Formula  Space group  Method  Result
tetragonal Al1 Ru2 Ti1  #123  GGA-PBEsol  unit cell volume 54.82 Å³; number of formula units Z 1
tetragonal C2 Ni2 Sr1  #127  r²SCAN  unit cell volume (Z = 4) 321.0 Å³
Hf6RhSn2  P-62m  r²SCAN  unit cell volume (Z = 1) 188.7 Å³
A15 Ta3Ge  #223  r²SCAN  unit cell volume 136.3 Å³; number of formula units Z 2
cubic Li4 Pt1  #229  GGA-PBE  unit cell volume 197.2 Å³; number of atoms in the cell 10
hexagonal Gd3 Hg3 Tb2  #193  PBE+U  unit cell volume 464.6 Å³; number of atoms in the cell 16; volume per atom 29.04 Å³
cubic Cs3 F6 Sc1  #225  GGA-PBEsol  unit cell volume (Z = 4) 873.2 Å³; volume per atom 21.83 Å³
monoclinic Hf1 Nb1 O8 Ti2  #8  r²SCAN  unit cell volume (Z = 2) 313.5 Å³
ScCu4Sn  F-43m  r²SCAN-L  unit cell volume (Z = 4) 355.2 Å³; volume per atom 14.80 Å³
orthorhombic Co2 Fe1 Mn1 Ni4  #25  PET-OMat-S (machine-learned potential)  unit cell volume 88.97 Å³; number of atoms in the cell 8
triclinic Li6 O24 Sb1 V5 Zn6  #1  GGA-PBEsol  unit cell volume (42 atoms) 552.7 Å³
Y6Sc2CN  P4/mmm  r²SCAN  unit cell volume (10 atoms) 245.7 Å³; volume per atom 24.57 Å³
orthorhombic ordered Zr0.5Ti0.5WN  #38  GGA-PBE  unit cell volume 160.0 Å³; number of atoms in the cell 12; volume per atom 13.33 Å³
cubic Ba2 Ni1 O6 Y1  #225  r²SCAN+U  unit cell volume (Z = 4) 550.8 Å³
H2CdSiO4  Pm  GGA-PBEsol  unit cell volume 65.34 Å³; number of formula units Z 1
monoclinic Cu5 Ge1  #12  r²SCAN  unit cell volume 144.6 Å³; number of atoms in the cell 12; volume per atom 12.05 Å³